| compound | symmetry | theory | remark | result |
|---|---|---|---|---|
| HfTiSe4 | P2/m | HSE06 with spin–orbit coupling | - | zero-doping Seebeck coefficient at 300 K in the third most conductive principal direction -117 uV/K; zero-doping Seebeck coefficient at 600 K in the third most conductive principal direction 105 uV/K; zero-doping Seebeck coefficient at 900 K in the third most conductive principal direction 192 uV/K |
| ZnGa2Te3Se | P1 | r2SCAN with spin–orbit coupling | - | thermopower S (undoped, best-conducting direction, 600 K) -368 uV/K; thermopower S (undoped, best-conducting direction, 900 K) -279 uV/K; 600 K undoped thermopower along the axis of second-highest σ -390 uV/K; 900 K undoped thermopower along the axis of second-highest σ -252 uV/K; zero-doping Seebeck coefficient at 600 K in the third most conductive principal direction -588 uV/K; zero-doping Seebeck coefficient at 900 K in the third most conductive principal direction -392 uV/K |
| Na3AgO2 | Ibam | r2SCAN with spin–orbit coupling | - | thermopower S (undoped, a direction, 900 K) -640 uV/K; S_b (undoped, 900 K) -863 uV/K; c-axis Seebeck coefficient α_c (undoped, T = 900 K) 295 uV/K |
| Ag2ZnSnTeS3 | Cm | r2SCAN with spin–orbit coupling | The undoped crystal's own electrons and holes change the coefficient by 10 μV/K or more up to 10¹⁹ per cm³ at 600 K and up to 10²⁰ at 900 K, and the second set's often at heavier doping and lower temperature too. Those values, of which some even have their sign reversed, hang on the gap, and on giving electrons and holes the same relaxation time. r2SCAN usually makes a gap too narrow. HSE06 gives these bands a gap of 0.89 eV | zero-doping Seebeck coefficient at 300 K in the third most conductive principal direction -489 uV/K; zero-doping Seebeck coefficient at 600 K in the third most conductive principal direction -268 uV/K; zero-doping Seebeck coefficient at 900 K in the third most conductive principal direction -209 uV/K |
| Zn2GeTe4 | I-42m | r2SCAN with spin–orbit coupling | The undoped crystal's own electrons and holes change the coefficient by 10 μV/K or more up to 10¹⁸ per cm³ at 600 K and up to 10¹⁹ at 900 K, and the second set's often at heavier doping and lower temperature too. Those values hang on the gap, and on giving electrons and holes the same relaxation time. r2SCAN usually makes a gap too narrow. HSE06 gives these bands a gap of 0.88 eV | S_undoped(300 K) -18 uV/K; S_undoped(600 K) 15 uV/K; S_undoped(900 K) 20 uV/K |
| TmMgGa | P-62m | HSE | - | S_undoped(300 K) -16 uV/K; S_undoped(600 K) -29 uV/K; S_undoped(900 K) -36 uV/K |
| Ba4Te3Se | Cmmm | r2SCAN with spin–orbit coupling | - | thermopower S (undoped, a direction, 900 K) -409 uV/K; S_b (undoped, 900 K) -392 uV/K; c-axis Seebeck coefficient α_c (undoped, T = 900 K) -373 uV/K |
| InS | Pnnm | r2SCAN with spin–orbit coupling | - | S_undoped(900 K) -300 uV/K |
| 3R-InSe | - | HSE06 with spin–orbit coupling | - | S_undoped(600 K) -416 uV/K; S_undoped(900 K) -289 uV/K |
| AgAuF4 | I4/mcm | r2SCAN with spin–orbit coupling | The undoped crystal's own electrons and holes change the coefficient by 10 μV/K or more up to 10¹⁹ per cm³ at 900 K, and the second set's often at heavier doping and lower temperature too. Those values hang on the gap, and on giving electrons and holes the same relaxation time. r2SCAN usually makes a gap too narrow. HSE06 gives these bands a gap of 2.66 eV; The holes are so heavy that they may hop rather than move in bands, which the calculation assumes | thermopower S (undoped, a direction, 600 K) -272 uV/K; thermopower S (undoped, a direction, 900 K) -195 uV/K; c-axis Seebeck coefficient α_c (undoped, T = 600 K) -946 uV/K; c-axis Seebeck coefficient α_c (undoped, T = 900 K) -676 uV/K |
| Sr2ZnZrS5 | Cmc21 | r2SCAN with spin–orbit coupling | The undoped crystal's own electrons and holes change the coefficient by 10 μV/K or more up to 10¹⁸ per cm³ at 900 K, and the second set's often at heavier doping and lower temperature too. Those values hang on the gap, and on giving electrons and holes the same relaxation time. r2SCAN usually makes a gap too narrow. HSE06 gives these bands a gap of 1.73 eV | thermopower S (undoped, a direction, 600 K) -703 uV/K; thermopower S (undoped, a direction, 900 K) -500 uV/K; S_b (undoped, 600 K) 995 uV/K; S_b (undoped, 900 K) 740 uV/K |
| LaCoAl4 | Pmma | r2SCAN with spin–orbit coupling | The undoped crystal's own electrons and holes change the coefficient by 10 μV/K or more up to 10²⁰ per cm³ at 300 K, up to 10²¹ at 600 K and up to 10²¹ at 900 K, and the second set's often at heavier doping and lower temperature too. Those values, of which some even have their sign reversed, hang on the overlap, and on giving electrons and holes the same relaxation time. HSE06 gives these bands no gap | thermopower S (undoped, a direction, 300 K) -8 uV/K; thermopower S (undoped, a direction, 600 K) -22 uV/K; thermopower S (undoped, a direction, 900 K) -27 uV/K; S_b (undoped, 300 K) 3 uV/K; S_b (undoped, 600 K) 2 uV/K; S_b (undoped, 900 K) 4 uV/K |
| Sr4N2S | Cmcm | HSE06 with spin–orbit coupling | - | S_undoped(900 K) -568 uV/K |
| FeSi-type OsSi | P213 | HSE06 with spin–orbit coupling | - | S_undoped(600 K) 169 uV/K; S_undoped(900 K) 110 uV/K |
| LaTeF | P63/mmc | HSE06 with spin–orbit coupling | - | thermopower S (undoped, a direction, 900 K) -197 uV/K; c-axis Seebeck coefficient α_c (undoped, T = 900 K) -537 uV/K |
| InGeTe3 | P-31m | HSE06 with spin–orbit coupling | - | thermopower S (undoped, a direction, 600 K) 186 uV/K; thermopower S (undoped, a direction, 900 K) -9 uV/K; c-axis Seebeck coefficient α_c (undoped, T = 600 K) -494 uV/K; c-axis Seebeck coefficient α_c (undoped, T = 900 K) -299 uV/K |